OFR2 gives the Mn-V-Cr-Ru compound MnV3Cr3Ru (Pmmm) a volume of the conventional unit cell (Z = 1) of 95.75 Å³.